First-principles data

CaAl₂P₂ (space group R3̄m, no. 166) by HSE06 => total magnetization per formula unit 0.00 μB
NaV₂O₅ (space group Pmmn, no. 59) by r2SCAN+rVV10 => total magnetic moment per formula unit 0.00 μB
Y₃Au₃Bi₄ (space group I4̄3d, no. 220) by r2SCAN+rVV10 => total magnetic moment 0.00 μB per formula unit
Li₂FeI₄ (space group Pnma, no. 62) by r²SCAN => magnetic moment 0.00 μB per formula unit
Ba₃IrN₃ (space group P6₃/m, no. 176) by r²SCAN => total spin moment 0.00 μB per formula unit
YIn₂Pb (space group P4/mmm, no. 123) by r²SCAN => magnetic moment per formula unit 0.00 μB
PbFCl-type CaBrF by r2SCAN+rVV10 => magnetic moment 0.00 μB/formula unit
TiAg2Al (space group P4/mmm) by HSE06 (remark: another spin order may be lower) => magnetic moment 1.31 μB/formula unit
VSTe (space group P3m1) by r2SCAN+rVV10 (remark: other calculations of this phase find no net moment) => magnetic moment 1.36 μB per formula unit
spinel NiCr₂O₄ (space group Fd3̄m, no. 227) by HSE06+D3 (remark: D3 may have made this false; in its own antiferromagnetic order) => total magnetization per formula unit 0.00 μB
URu₃C (space group Pm3̄m, no. 221) by PBEsol => magnetic moment 1.01 μB per formula unit
FeCuAl (space group P4/nmm) by PBEsol => total magnetic moment 1.86 μB/formula unit
Zr4Co4Si7 (space group I4/mmm) by r²SCAN => total magnetic moment 0.00 μB/formula unit
ThTe₂ (space group Pnma, no. 62) by r2SCAN+D4 => magnetic moment 0.00 μB/formula unit
Co₅Ga₈ (space group I4₁/a, no. 88) by r²SCAN => magnetic moment 0.00 μB per formula unit
Mg20Zn7Mn8O35 (space group R-3) by r²SCAN (remark: the magnetic order is undecided) => net moment 0.00 μB/formula unit